tetragonal La$_4$Ge$_2$Sb (I$\bar{4}$2d) / r2SCAN / average partial charge on lanthanum by Bader partitioning: 1.37 e / average partial charge on germanium by Bader partitioning: -1.89 e / average partial charge on antimony by Bader partitioning: -1.71 e
Al5InCaBa4 (No. 187) / r2SCAN / ρλ product along the least favorable axis: 31.6 ×10⁻¹⁶ Ω m²
orthorhombic Mo$_3$TaSe$_8$ (Imm2) / mTASK / D(E) averaged from about 0.4 eV below to about 0.4 eV above E$_F$: 0.269 states/eV per atom
tetragonal Cd$_2$PuLaSb$_2$O$_2$ (P4mm) / r2SCAN / DOS effective mass m$_d$* of the conduction band: 10 m0 / effective conduction band density of states (300 K): 8.4e+20 cm⁻³ / energy offset of the next same-spin conduction band: 0.06 eV / hole effective mass m$_p$*: 0.46 m0 / density-of-states mass m$_d$* for holes: 2.9 m0 / effective density of states for holes at T = 300 K: 1.3e+20 cm⁻³
cubic TlIrZrMg (F$\bar{4}$3m) / PET-MAD-S 1.6 (machine-learned potential) / lowest q = 0 optical phonon frequency ν$_{opt}$ (minus sign if imaginary): 108.4 cm^-1
TlCaSCl, two-dimensional structure, two layers, parallel, Tl over S / LDA (remark: doubtful) / IP: 7.12 eV
orthorhombic GaCoY (Pnma), (001) surface, outermost layer Y, subsurface Ga / r2SCAN / local moment on the cobalt atoms nearest the surface: 1.73 μ_B
monoclinic C$_9$H$_7$NO$_2$ (P2$_1$) / r2SCAN+rVV10 / per-atom electron population of the occupied N(2p) states: 3.4 / centroid of the occupied N 2p PDOS (E$_{VBM}$ = 0): -5.05 eV